orthorhombic monochlorogermane (space group Cmc2$_{1}$, No. 36) by HSE06+BSE → binding energy of the lowest Q = 0 exciton 1.549 eV, energy of the lowest optically active exciton 4.730 eV, n(589 nm) with excitonic effects 1.802
triclinic H$_{2}$AlBr$_{5}$ (space group P1, No. 1) by HSE06+BSE → binding energy of the lowest Q = 0 exciton 1.385 eV, energy of the lowest optically active exciton 4.482 eV, n(589 nm) with excitonic effects 1.858
monoclinic magnesium metasilicate (space group C2/m, No. 12) by G0W0+BSE → binding energy of the lowest Q = 0 exciton 0.951 eV, energy of the lowest optically active exciton 7.149 eV, n(589 nm) with excitonic effects 1.655; vs experiment: MgSiO3 (enstatite): refractive index = 1.65 (approximate average index)
rhombohedral Mg$_{2}$YSbO$_{6}$ (space group R3, No. 146), sheared by +2.4% between the [0001] and [1$\bar{1}$00] axes by HSE06+BSE → binding energy of the lowest Q = 0 exciton 0.736 eV, energy of the lowest optically active exciton 4.986 eV, n(589 nm) with excitonic effects 1.962
rhombohedral RbBaCl$_{3}$ (rubidium barium chloride) (space group R$\bar{3}$, No. 148) by G0W0+BSE → binding energy of the lowest Q = 0 exciton 1.121 eV, energy of the lowest optically active exciton 6.991 eV, n(589 nm) with excitonic effects 1.602
cubic barium aluminum niobate (space group Fm$\bar{3}$m, No. 225), +3% [111] uniaxial strain, lateral dimensions fixed by HSE06+BSE → binding energy of the lowest Q = 0 exciton 0.767 eV, n(589 nm) with excitonic effects 2.268
alpha-quartz SiO2 (space group P3221), +2% biaxial strain in the (0001) plane by HSE06+BSE → binding energy of the lowest Q = 0 exciton 1.267 eV, n(589 nm) with excitonic effects 1.625; vs experiment: unstrained SiO2 (quartz, P3121): refractive index = 1.55 (visible range); unstrained SiO2 (α-quartz, P3121): exciton binding energy = 0.6 eV (single crystal, approximate, absorption edge minus first exciton peak)
rhombohedral aluminium nitride (space group R3m, No. 160), at p = 7.5 GPa by HSE06+BSE (remark: doubtful: the reference from which the result counts may be unsound) → binding energy of the lowest Q = 0 exciton 0.435 eV; vs experiment: AlN (wurtzite, P63mc) at ambient pressure: exciton binding energy = 57 meV
hexagonal germanium(II) iodide (space group P6$_{3}$mc, No. 186), two-dimensional crystal, number of layers: 1 by HSE06+BSE → binding energy of the lowest Q = 0 exciton 0.714 eV, energy of the lowest optically active exciton 2.551 eV
BaSnF6 (space group R-3m) by HSE06+BSE → binding energy of the lowest Q = 0 exciton 2.152 eV, energy of the lowest optically active exciton 6.029 eV, n(589 nm) with excitonic effects 1.581
cubic KBa$_{2}$O$_{6}$I (space group Fm$\bar{3}$m, No. 225) by HSE06+BSE → binding energy of the lowest Q = 0 exciton 1.354 eV, n(589 nm) with excitonic effects 1.898
monoclinic calcium scandium oxide (space group P2$_{1}$/m, No. 11) by HSE06+BSE → binding energy of the lowest Q = 0 exciton 0.868 eV, n(589 nm) with excitonic effects 2.007
rhombohedral Na$_{5}$InF$_{8}$ (sodium indium fluoride) (space group R$\bar{3}$m, No. 166), relaxed from C2/m by HSE06+BSE → binding energy of the lowest Q = 0 exciton 1.807 eV, energy of the lowest optically active exciton 5.035 eV, strong optical absorption onset E$_{onset}$ at 10 μm⁻¹ 4.884 eV, 589 nm reflectivity 3.019 %, 589 nm refractive index 1.421
BeAg2Br4 (space group I-42m) by HSE06+BSE → binding energy of the lowest Q = 0 exciton 0.497 eV, energy of the lowest optically active exciton 3.310 eV, n(589 nm) with excitonic effects 2.014
K2HfCl2I4 (space group C2/m), -2.4% uniaxial strain along [001] by G0W0+BSE → binding energy of the lowest Q = 0 exciton 0.964 eV, energy of the lowest optically active exciton 3.532 eV, n(589 nm) with excitonic effects 1.988
tetragonal calcium titanium trioxide perovskite by G0W0+BSE → binding energy of the lowest Q = 0 exciton 0.491 eV, n(589 nm) with excitonic effects 2.438; vs experiment: CaTiO3 (perovskite, Pnma): refractive index = 2.34 (mean index)
trigonal PbZrP$_{2}$O$_{8}$ (space group P$\bar{3}$m1, No. 164) by HSE06+BSE → binding energy of the lowest Q = 0 exciton 0.935 eV, energy of the lowest optically active exciton 4.989 eV, n(589 nm) with excitonic effects 1.956
scheelite-type YVO4 (space group I41/a), -1.2% biaxial strain in the (100) plane by HSE06+BSE → binding energy of the lowest Q = 0 exciton 0.982 eV, energy of the lowest optically active exciton 3.811 eV, n(589 nm) with excitonic effects 2.267; vs experiment: unstrained YVO4 (tetragonal, I41/amd): refractive index = 2.1 (single crystal, average index)
cubic tetrafluorogermane (space group I$\bar{4}$3m, No. 217), at p = 4 GPa by HSE06+BSE → binding energy of the lowest Q = 0 exciton 2.590 eV, energy of the lowest optically active exciton 5.991 eV, n(589 nm) with excitonic effects 1.490
BaCaF4 (space group Cmcm) by HSE06+BSE → binding energy of the lowest Q = 0 exciton 1.655 eV, energy of the lowest optically active exciton 6.332 eV, n(589 nm) with excitonic effects 1.499
Cs2LiBiCl6 (space group Fm-3m) by G0W0+BSE → binding energy of the lowest Q = 0 exciton 1.077 eV, energy of the lowest optically active exciton 5.189 eV, n(589 nm) with excitonic effects 1.835
tetragonal CsHI$_{2}$ (space group I4/mcm, No. 140) by HSE06+BSE → binding energy of the lowest Q = 0 exciton 0.942 eV, energy of the lowest optically active exciton 3.943 eV, n(589 nm) with excitonic effects 2.069
K2CdO2 (space group I4/mmm) by HSE06+BSE → binding energy of the lowest Q = 0 exciton 1.380 eV, energy of the lowest optically active exciton 2.323 eV
rhombohedral ZnPbF$_{6}$ (zinc lead fluoride) (space group R$\bar{3}$, No. 148) by HSE06+BSE → binding energy of the lowest Q = 0 exciton 1.015 eV, n(589 nm) with excitonic effects 1.733